Calculated properties

Crystal & Symmetry & Functional & Result \\
\hline
CeAuGe & P63mc & PBEsol & conventional cell volume (6 atoms) 130.3 Å³ \\
orthorhombic ordered Ga₀.₅In₀.₅P₀.₅Sb₀.₅ & I2₁2₁2₁ & MACE-MPA-0 (machine-learned potential) & unit cell volume (16 atoms) 447.9 Å³; volume per atom 27.99 Å³ \\